{"compound": "LaIn3", "space_group": "Pm-3m", "method": "MACE-MPA-0 (machine-learned potential)", "cell volume V (4 atoms) [Å³]": 110.1}
{"compound": "orthorhombic Cu4MoNi3", "space_group": "Pmm2", "method": "PET-OMat-S (machine-learned potential)", "unit-cell volume (Z = 1) [Å³]": 96.00}
{"compound": "monoclinic ferrous pyrophosphate", "space_group": "P21/c", "method": "r2SCAN+U", "volume of the conventional unit cell [Å³]": 497.6, "number of atoms in the cell": 44}
{"compound": "trigonal Co4Si5V", "space_group": "P3m1", "method": "DFT (r2SCAN)", "volume of the conventional unit cell (Z = 1) [Å³]": 126.9, "volume per atom [Å³]": 12.69}
{"compound": "orthorhombic Ge2LaSi3", "space_group": "Imm2", "method": "r2SCAN+rVV10", "unit cell volume (Z = 2) [Å³]": 233.5}
{"compound": "tetragonal Cu2RuTi", "space_group": "P4/mmm", "method": "OFR2", "unit cell volume (4 atoms) [Å³]": 51.10}
{"compound": "orthorhombic Cu2GaPS3Si", "space_group": "Pmn21", "method": "DFT (r2SCAN)", "volume of the conventional unit cell [Å³]": 289.8, "number of atoms in the cell": 16}
{"compound": "Ga3AlBP5", "space_group": "R3m", "method": "PET-MAD-S 1.6+D3(BJ) (machine-learned potential)", "unit cell volume (hexagonal axes, 30 atoms) [Å³]": 548.5, "volume per atom [Å³]": 18.28}
{"compound": "monoclinic C7H13BCl3NTi", "space_group": "P21", "method": "r2SCAN+rVV10", "volume of the conventional unit cell (52 atoms) [Å³]": 584.0, "volume per atom [Å³]": 11.23}
{"compound": "orthorhombic AlGaIrMn2PtRh2", "space_group": "I212121", "method": "SevenNet-0 (machine-learned potential)", "conventional cell volume [Å³]": 453.3, "number of formula units Z": 4}
{"compound": "hexagonal Ce2In2LiZn", "space_group": "P-6m2", "method": "PET-OMat-S (machine-learned potential)", "unit-cell volume (6 atoms) [Å³]": 141.9}
{"compound": "trigonal Al2O6PbZr", "space_group": "P-3m1", "method": "MACE-MPA-0 (machine-learned potential)", "unit-cell volume (Z = 1) [Å³]": 124.7}
{"compound": "monoclinic I2Se2Zr", "space_group": "C2/m", "method": "vdW-DF2", "unit cell volume (Z = 4) [Å³]": 726.8}
{"compound": "wurtzite boron phosphide", "space_group": "P63mc", "method": "DFT (r2SCAN)", "cell volume [Å³]": 46.72, "number of atoms in the cell": 4, "volume per atom [Å³]": 11.68}
{"compound": "MgHgZn2Te2Se2", "space_group": "C2", "method": "AM05", "unit-cell volume [Å³]": 461.4, "number of formula units Z": 2}
{"compound": "tetragonal Ca2O6RuSn", "space_group": "I4/m", "method": "DFT-PBEsol", "unit cell volume (20 atoms) [Å³]": 239.9}
{"compound": "orthorhombic EuGeS4Zn", "space_group": "Fddd", "method": "DFT-PBEsol", "volume of the unit cell (Z = 32) [Å³]": 4827, "volume per atom [Å³]": 21.55}
{"compound": "NiCu2Zn", "space_group": "P4/mmm", "method": "PW91", "volume of the unit cell [Å³]": 48.31, "number of atoms in the cell": 4}
{"compound": "monoclinic Fe12O48RbSi16", "space_group": "C2", "method": "r2SCAN+U+rVV10", "cell volume V [Å³]": 1917, "number of atoms in the cell": 154}
{"compound": "Ba4AsSeBr2", "space_group": "P2/m", "method": "r2SCAN+rVV10", "unit-cell volume (Z = 1) [Å³]": 292.2}
{"compound": "tetragonal silica", "space_group": "I4/mmm", "method": "Vashishta (force field)", "volume of the conventional unit cell [Å³]": 418.3, "number of formula units Z": 8, "volume per atom [Å³]": 17.43}
{"compound": "monoclinic Ga3N5Sc2", "space_group": "P2/m", "method": "DFT (r2SCAN)", "unit cell volume [Å³]": 229.6, "number of formula units Z": 2}
{"compound": "ErFe4B", "space_group": "P6/mmm", "method": "DFT (r2SCAN)", "cell volume (Z = 2) [Å³]": 154.7}
{"compound": "β-brass (CuZn)", "space_group": "Pm-3m", "method": "DFT-PBEsol", "volume of the unit cell (2 atoms) [Å³]": 24.63}
{"compound": "trigonal C2Ge2Si3Sn", "space_group": "P3m1", "method": "MACE-MPA-0 (machine-learned potential)", "unit cell volume [Å³]": 139.1, "number of atoms in the cell": 8, "volume per atom [Å³]": 17.39}
{"compound": "orthorhombic Ag2F2SeSr2Te", "space_group": "Cmm2", "method": "SevenNet-0 (machine-learned potential)", "volume of the conventional unit cell (48 atoms) [Å³]": 1056}
{"compound": "Nb4Se3S", "space_group": "P-6m2", "method": "DFT (r2SCAN)", "volume of the conventional unit cell [Å³]": 139.5, "number of atoms in the cell": 8}
{"compound": "CsLiLaRuO6", "space_group": "F-43m", "method": "DFT (r2SCAN)", "unit cell volume (40 atoms) [Å³]": 622.2}
{"compound": "orthorhombic C4HfSi3", "space_group": "Amm2", "method": "DFT (r2SCAN)", "volume of the conventional unit cell (16 atoms) [Å³]": 187.5}
{"compound": "cubic boron arsenide", "method": "PET-MAD-S 1.6 (machine-learned potential)", "volume of the conventional unit cell (8 atoms) [Å³]": 109.5, "volume per atom [Å³]": 13.69}
{"compound": "orthorhombic Mg2Se4Sr", "space_group": "Immm", "method": "r2SCAN+rVV10", "unit cell volume (Z = 2) [Å³]": 340.1}
{"compound": "Zr3N4", "space_group": "I-43d", "method": "DFT-PBEsol", "unit cell volume [Å³]": 432.4, "number of atoms in the cell": 28, "volume per atom [Å³]": 15.44}